With r²SCAN, we obtain for triclinic KHC4O4Cl2 [P1, #1] a spontaneous polarisation of 4.7 μC cm⁻², an upper-bound estimate of the polarization reversal barrier Eb of 0.9 meV per atom, an upper bound to the double-well depth of the polar distortion of 0.9 meV per atom, an upper limit on the intrinsic ferroelectric switching field Esw of 3.2 MV/cm and a nonpolar reference energy per atom above the polar state of 0.9 meV per atom. With RPA+ on r2SCAN's orbitals, we obtain for migration of the Mn interstitial in diamond-cubic carbon (charge state +1) a migration barrier in all three dimensions of 1.96 eV. Calculations on Zr3TiSb2 [Immm] with r²SCAN yield an occupation n_4d per Zr atom of 3.3, a DOS-weighted average of E − EF over occupied Zr 4d states of -1.95 eV, an occupation n_3d per Ti atom of 2.9, a DOS-weighted average of E − EF over occupied Ti 3d states of -1.46 eV, an occupation n_5s per Sb atom of 1.4 and a DOS-weighted average of E − EF over occupied Sb 5s states of -10.47 eV. Calculations on rhombohedral CoHgF2 [R-3m, #166] with r2SCAN+U+rVV10 yield a density of states at the Fermi level with spin-orbit coupling of 0.11 per eV per atom. Calculations on triclinic Ag10Ge3S11 [P-1, #2] with r2SCAN + spin-orbit coupling yield a VB spin splitting of 0.00 meV, a valence-band linear Rashba/Dresselhaus spin-splitting coefficient of 0.00 eV Å, a conduction-band spin splitting Δc of 0.00 meV and a SOC-induced spin-splitting parameter α (conduction band) of 0.00 eV Å. With HSE, we obtain for the (11-20) surface of ScAl2Si2 [P-3m1] (10.3 Å film) a calculated electronic band gap of 0.0 eV. With r2SCAN + spin-orbit coupling, we obtain for monoclinic PdGeSe3 [C2/m, #12] a VB spin splitting of 0.00 meV, a valence-band linear Rashba/Dresselhaus spin-splitting coefficient of 0.00 eV Å, a conduction-band spin splitting Δc of 0.00 meV and a SOC-induced spin-splitting parameter α (conduction band) of 0.00 eV Å. Calculations on trigonal MoAgNaCl6 [P-31c, #163] with r2SCAN+U yield an effective DOS Nv (T = 300 K) of 2.3e+20 cm^-3, a separation of the two highest valence bands in the VBM spin channel of 0.00 eV and a splitting between the highest spin-up and highest spin-down valence states of 0.23 eV. Calculations on rhombohedral Ti4InS8 [R-3m, #166] with r²SCAN yield a CIELAB lightness of 66, a CIE 1976 a* coordinate of -1, a CIELAB b* (+ yellow, − blue) of 12 and a C* of 12. With r²SCAN, we obtain for Y3CdN [Imma] an atomic volume of 22 Å³/atom. Calculations on Ca2GeTe3 [Immm] with r2SCAN+rVV10 yield a G-modulus of 29.1 GPa, a Young's modulus E of 71.8 GPa, a Poisson ratio (ν) of 0.23, a ρ of 4.89 g cm⁻³, an inverse volume compressibility of 45.0 GPa and an A^U of 1.2. Calculations on tetragonal Al8Cd16CuAg7S32 [I-42m, #121] with r2SCANh yield a net magnetic moment μ of 0.0 Bohr magnetons per atom. With r2SCAN shifted to the HSE06 gap, we obtain for orthorhombic ordered Na0.5Li1.5Si3 [Pnma, #62] a n(0) of 3.72, a high-frequency dielectric constant ε∞ of 13.8, a refractive index at 589 nm of 4.73, a Δn (long-wavelength limit) of 0.185, an optical anisotropy Δn (589 nm) of 0.323 and a lowest photon energy with direct absorption coefficient α_dir ≥ 1 μm⁻¹ of 1.38 eV. With r2SCAN+U, we obtain for triclinic Co2Mn3TiP6O24 [P1, #1] a NN P–O separation of 1.49 Å, a NN Mn–O separation of 1.86 Å, a NN Ti–O separation of 1.86 Å and a NN Co–O separation of 2.02 Å. Calculations on a film of Sr3GeO (100) on HfS3 (001) with r2SCAN+rVV10 yield a work of separation (WoS) of 1.32 J/m2 and a shortest nearest-neighbor distance across the interface of 2.82 Å. With HISS, we obtain for the (10-10) surface of LaRuIn [P-62m] (19.3 Å film) a density of electronic states g(E) within roughly 0.2 eV on either side of the Fermi level of 0.458 states/eV per atom.